Calculated properties

Formula	Method	Remark	Result
Im-3m Mo(100) on Pm-3m CoAl(100)	r2SCAN+rVV10	-	work of separation 5.55 J m⁻²; shortest interatomic distance across the interface 2.31 Å; contact potential Vc -0.463 eV
In (101) (I4/mmm)/AcH2 (110) (Fm-3m) junction	r2SCAN+rVV10	-	work of separation 1.26 J m⁻²; shortest interatomic distance across the interface 2.99 Å; contact potential Vc 2.09 eV
TaAs2 (20-1) (C2/m)/CuAlO2 (10-10) (P63/mmc) junction	r2SCAN+rVV10	this method failed a lab check: work of separation	work of separation 0.66 J m⁻²
Zr2InN (0001) (P63/mmc)/BN (110) (F-43m) junction	r2SCAN+rVV10	this method failed a lab check: work of separation	work of separation 2.94 J m⁻²
ScGe (010) (Cmcm)/RuO2 (110) (P42/mnm) junction	r2SCAN+rVV10	-	work of separation 3.22 J m⁻²; shortest interatomic distance across the interface 2.00 Å; contact potential Vc -2.46 eV
NiAl (110) (Pm-3m)/TiAlN2 (110) (P4/mmm) [rock salt (100)] junction	r2SCAN+rVV10	-	work of separation 1.73 J m⁻²; shortest interatomic distance across the interface 2.03 Å; contact potential Vc 2.43 eV
Cs2Se3 (010) (Cmc21)/GaAs (100) (F-43m) junction	r2SCAN+rVV10	-	work of separation 0.51 J m⁻²; shortest interatomic distance across the interface 2.44 Å; interface dipole Δ -2.24 eV
PdAs2 (100) (Pa-3)/Ru (10-10) (P63/mmc) junction	r2SCAN+rVV10	-	work of separation 3.44 J m⁻²; shortest interatomic distance across the interface 2.40 Å; contact potential Vc 0.343 eV
Sr (10-11) (P63/mmc)/Na (100) (Im-3m) junction	r2SCAN+rVV10	-	work of separation 0.593 J m⁻²; shortest interatomic distance across the interface 3.69 Å; contact potential Vc -0.0744 eV
NdGa2 (10-12) (P6/mmm)/SrSe (100) (Fm-3m) junction	r2SCAN+rVV10	this method failed a lab check: work of separation	work of separation 0.98 J m⁻²
Si2N2O (110) (Cmc21)/Ca2Sn (100) (Pnma) junction	r2SCAN+rVV10	-	work of separation 2.56 J m⁻²; shortest interatomic distance across the interface 2.41 Å; interface dipole Δ 1.27 eV
La2Zr2O7 (110) (Fd-3m)/RbO (011) (Immm) junction	r2SCAN+rVV10	-	work of separation 0.58 J m⁻²; shortest interatomic distance across the interface 2.11 Å; interface dipole Δ 1.71 eV